Ti$_{3}$N (titanium nitride) (#182) was studied in r²SCAN, where its unit cell volume (Z = 2) equals 110.2 Å³.

Al1 La1 O6 Sr1 Ti1 (#146) was studied in HSE06, where its unit cell volume (hexagonal axes, Z = 3) equals 338.7 Å³.

Within r²SCAN, NbWPd$_{2}$Si$_{2}$ (niobium tungsten palladium silicide) (#11) is found to have a unit cell volume of 176.8 Å³ and a number of atoms in the cell of 12.

Hg4CdS3Se2 (I4mm) was studied in GGA-PBEsol, where its unit cell volume equals 424.2 Å³ and its number of formula units Z equals 2.

Ti$_{2}$Nb$_{3}$N$_{5}$ (titanium niobium nitride) (#12) was studied in r²SCAN, where its unit cell volume equals 205.0 Å³ and its number of formula units Z equals 2.

Within OFR2, Pb$_{3}$P$_{4}$ (lead phosphide) (#215) is found to have a unit cell volume (Z = 1) of 187.3 Å³ and a volume per atom of 26.76 Å³.

Within r²SCAN, intermetallic Rh$_{3}$Be$_{4}$ (#12) is found to have a unit cell volume of 286.7 Å³ and a number of formula units Z of 4.

Cs2SrPbCl6 (P4/mmm) was studied in PBEsol+D3, where its unit cell volume equals 347.6 Å³ and its number of formula units Z equals 1.

In2Al3GaSe6 (Cm) was studied in HSE06+D3, where its unit cell volume (24 atoms) equals 649.8 Å³.

Within GGA-PBEsol, Ge1 Se1 Sn1 Te1 (#38) is found to have a unit cell volume of 632.8 Å³ and a number of formula units Z of 6.

Within SOGGA, CaPb$_{2}$Te$_{3}$ (calcium lead telluride) (#164) is found to have a unit cell volume (6 atoms) of 194.9 Å³.

Within r²SCAN, intermetallic Hf$_{3}$Zn$_{7}$Al$_{2}$ (#166) is found to have a unit cell volume (hexagonal axes) of 568.8 Å³, a number of atoms in the cell of 36 and a volume per atom of 15.80 Å³.

Within HSEsol, As1 Na1 S2 (#14) is found to have a unit cell volume of 363.8 Å³, a number of atoms in the cell of 16 and a volume per atom of 22.74 Å³.

intermetallic Nb$_{12}$AlSn$_{3}$ (#47) was studied in r²SCAN, where its unit cell volume equals 293.6 Å³ and its number of formula units Z equals 1.

Within MS-B86bl, Ge1 Si2 Sn1 (#10) is found to have a unit cell volume of 195.1 Å³ and a number of atoms in the cell of 8.

In1 O8 Rb1 Se2 (#148) was studied in r²SCAN, where its unit cell volume (hexagonal axes, 36 atoms) equals 576.7 Å³.

D019 V$_{3}$Sn was studied in LDA, where its unit cell volume equals 116.7 Å³, its number of atoms in the cell equals 8 and its volume per atom equals 14.59 Å³.

zircon-type YAsO4 (I41/amd) was studied in r²SCAN, where its unit cell volume (Z = 4) equals 315.8 Å³.

intermetallic Mo$_{3}$Au$_{2}$ (#139) was studied in PET-OMAD-S (machine-learned potential), where its unit cell volume equals 159.1 Å³ and its number of formula units Z equals 2.

Within r²SCAN, Y2Ag3BiSe6 (C2/m) is found to have a unit cell volume of 585.8 Å³ and a number of atoms in the cell of 24.

Within PBE+D3(BJ), Nb1 P1 S2 Sc1 (#160) is found to have a unit cell volume (hexagonal axes) of 278.6 Å³, a number of formula units Z of 3 and a volume per atom of 18.58 Å³.

Within r²SCAN, ScV$_{3}$B$_{8}$ (scandium vanadium boride) (#191) is found to have a unit cell volume of 99.00 Å³ and a number of atoms in the cell of 12.

intermetallic Pd$_{3}$Mg (#139) was studied in r2SCAN+SOC, where its unit cell volume (Z = 2) equals 121.9 Å³.

Within GGA-PBE, CoNiSi$_{4}$ (cobalt nickel silicide) (#123) is found to have a unit cell volume (6 atoms) of 78.02 Å³.

PuPt$_{4}$Ge$_{12}$ (plutonium platinum germanide) (#204) was studied in GGA-PBEsol, where its unit cell volume equals 633.4 Å³, its number of atoms in the cell equals 34 and its volume per atom equals 18.63 Å³.

Within GGA-PBEsol, tetragonal BiOCl is found to have a unit cell volume of 110.9 Å³ and a number of formula units Z of 2.

Within PET-OMat-S (machine-learned potential), chalcopyrite BeSiN$_{2}$ is found to have a unit cell volume of 136.0 Å³, a number of atoms in the cell of 16 and a volume per atom of 8.497 Å³.

Within r²SCAN, UPdAs (uranium palladium arsenide) (#194) is found to have a unit cell volume (Z = 2) of 127.2 Å³ and a volume per atom of 21.20 Å³.

Within r²SCAN, intermetallic LaAg$_{8}$Al$_{4}$ (#139) is found to have a unit cell volume of 470.1 Å³ and a number of atoms in the cell of 26.

Within r²SCAN, tetragonal BaWO$_{4}$ is found to have a unit cell volume of 408.5 Å³ and a number of formula units Z of 4.

Within r2SCAN+U, Ge1 Ni1 O6 W1 (#60) is found to have a unit cell volume of 366.1 Å³ and a number of formula units Z of 4.

Ge1 Pt4 Si3 (#160) was studied in GGA-PBE, where its unit cell volume (hexagonal axes, 24 atoms) equals 373.3 Å³.